Compound	Symmetry	Case	Functional	Remark	Result
Sr2AgAl3	Cm, #8	-	DFT (r2SCAN)	-	superconducting temperature at other mu star (0.10) 2.2 K; superconducting temperature at other mu star (0.16) 0.76 K
Ca2MgO3	Immm, #71	at a pressure of 3 GPa	DFT (PBEsol)	-	lowest optical phonon at the zone centre (negative if imaginary) 105.0 cm⁻¹; mean electronic relative permittivity 3.752; long-wavelength refractive index (mean over directions) 1.937
F-43m YNiSb(110) on Fmmm Cs2P3(111)	-	-	r²SCAN+rVV10	-	work of separation 1.00 J/m²; shortest distance across 2.16 Å; interface dipole 2.10 eV
BaCu3S3	Pm-3n, #223	-	hybrid DFT (HSE06)	-	calculated band gap 0.00 eV
3C-AlN	-	aluminum-site beryllium (Be(Al))	r²SCAN with HSE06 band edges	further charges may be stable	emission width at 300 K (electron capture at charge 0) 0.69 eV
Ga4NPSbAs	I-4, #82	-	DFT (r2SCAN)	-	formation energy -0.31 eV/atom
Pb2CrWO6	Fm-3m, #225	-1.6% [110] uniaxial strain	CHGNet 0.3.0 (machine-learned potential)	-	volume 13.0 Å³/atom
KFeAuI5	C2/c, #15	-	r²SCAN+U+rVV10	-	field gradient Vzz (K) 1.03 ×10²¹ V/m²; field gradient's asymmetry (K) 0.20; quadrupole coupling size (K) 1.50 MHz; highest NQR line (K) 0.754 MHz; field gradient Vzz (Fe) 2.05 ×10²¹ V/m²; field gradient's asymmetry (Fe) 0.10
La3Y5Se8	R-3m, #166	-	r²SCAN+rVV10	-	volume 25.3 Å³/atom
Sc3Rh5B2	P4/mbm, #127	-	DFT (r2SCAN)	-	elastic constant (C11) 304 GPa; elastic constant (C12) 125 GPa; elastic constant (C13) 134 GPa; elastic constant (C33) 308 GPa; elastic constant (C44) 91.5 GPa; elastic constant (C66) 107 GPa
BaGa2Sb2O7	R32, #155	-	DFT (r2SCAN)	-	density 4.84 g/cm³
Ga3AlP4	Pmn2_1, #31	-	HSEsol	-	electronic permittivity 8.51; lowest optical vibration at Γ 80 cm⁻¹; highest vibration at Γ, with the longitudinal shift 469 cm⁻¹